Computed values

Within HSE06+D3(BJ), the In_Mo defect (next to 3 S and 3 Se) in monoclinic ordered W0.5Mo0.5S1.25Se0.75 [Cm] (1 in 4) is found to have a calculated energy separation between the highest filled and lowest empty states of 0.000 eV, a M_tot per cell of 1 μB and a max. atomic spin moment ms of 0.180 μB.
The neutral V_Yb defect in trigonal SnMgYb [P31m] (27-atom cell) was studied in PBEsol, where its calculated energy separation between the highest filled and lowest empty states equals 0.000 eV.
Within HISS, the Mo_Ga defect in rock salt gallium nitride [Fm-3m] (1 in 27) is found to have a calculated energy separation between the highest filled and lowest empty states of 1.923 eV, a M_tot per cell of 3 μB and a max. atomic spin moment ms of 1.974 μB.
A neutral H interstitial in zinc-blende GaSb [F-43m] (32-atom cell) was studied in LDA, where its calculated energy separation between the highest filled and lowest empty states equals 0.000 eV.
Within DD-r2SCANH, Zn on the B site in monoclinic K2LiBO3 [No. 5] (1 in 4) is found to have a calculated energy separation between the highest filled and lowest empty states of 3.563 eV, a M_tot per cell of 1 μB and a max. atomic spin moment ms of 0.572 μB.
Within AM05, a neutral Te interstitial in CdHgZn2Te4 [Amm2] (32-atom cell) is found to have a calculated energy separation between the highest filled and lowest empty states of 0.072 eV.
trigonal ordered W0.5Mo0.5S0.75Te1.25 [P3m1] was studied in SCAN+rVV10, where its calculated energy separation between the highest filled and lowest empty states equals 0.000 eV.
The Hg_Li defect in monoclinic RuLi2Na2O4 [C2/m] (1 in 6) was studied in HSE06 (remark: not the ground state), where its calculated energy separation between the highest filled and lowest empty states equals 0.875 eV, its M_tot per cell equals 7 μB and its max. atomic spin moment ms equals 1.482 μB.